At the DFT-r2SCAN level, NaO4Rb2Tc in I-4 (remark: doubtful) shows a static k value of 8.1.
According to r²SCAN and HSE06, Li2EuGeS4 in I-42m has a static k value of 9.4.
At the r²SCAN+D3(BJ) level, AsAu2PS8 in C2 (remark: doubtful) shows a static k value of 9.8.
According to DFT-r2SCAN, half-Heusler YPdSb in F-43m has a static k value of 18.0.
At the DFT-r2SCAN level, Au2GeMgS2Se2 in C2 shows a static k value of 7.6.
At the r²SCAN+U and HSE06 level, MnH2P2O7 (manganese dihydrogen pyrophosphate) in C2/c shows a static k value of 6.8.
According to r²SCAN+U and HSE06, Ge2O7V2 in C2/c has a static k value of 8.0.
According to r²SCAN and r²SCAN+rVV10, CeI4O12 in P4_2/n has a static k value of 13.5.
At the DFT-r2SCAN level, Ga3LaO7Sr in Cmm2 shows a static k value of 12.1. When Ga3LaO7Sr (P-421m) is measured, the static permittivity is 8.88 (single crystal, along c, 300 K, microwave frequency).
According to DFT-r2SCAN, F6InLa in Fm-3m (remark: has imaginary modes) has a static k value of 6.0.
At the r²SCAN and r²SCAN+rVV10 level, GaPTeSe3 in P1 shows a static k value of 10.5.
At the DFT-PBEsol level, BrClH2Na4O2 in Pm shows a static k value of 7.3.
According to r²SCAN+U and HSE06, ZnFeP2O7 in P-1 has a static k value of 8.5.
At the r²SCAN and r²SCAN+rVV10 level, F7PSn in P1 shows a static k value of 14.3.
According to DFT-r2SCAN, Cl2I2RbSTa in C2 has a static k value of 6.3.
At the r²SCAN+U, with HSE06's ε∞ level, NbO6V2 in P1 shows a static k value of 17.8.
At the DFT-PBEsol level, CsYIn2BrCl5 in P1 shows a static k value of 11.7.
At the DFT-r2SCAN level, In2TeO6 (indium tellurate) in P321 shows a static k value of 11.4.
According to DFT-PBEsol, ordered Cs1.5KLi0.5Sb in R-3m (remark: doubtful) has a static k value of 15.1.
At the r²SCAN and r²SCAN+rVV10 level, 3R-molybdenum(IV) telluride shows a static k value of 16.6. In the lab, MoTe2 (2H, P63/mmc) shows a static permittivity of 22.3 (in the basal plane, infrared reflectivity).
According to r²SCAN and r²SCAN+rVV10, ordered CdTe0.2Se0.8 in P3m1 has a static k value of 9.9.
According to DFT-PBEsol, AgAuAlAsS4 in P1 (remark: doubtful) has a static k value of 14.7.
According to r²SCAN and r²SCAN+rVV10, Y2TeS2 in Immm has a static k value of 13.2.
According to r²SCAN and r²SCAN+rVV10, As2Se3 (diarsenic triselenide) in P-3m1 has a static k value of 430.0. Experiment gives As2Se3 (amorphous) a static permittivity of 9.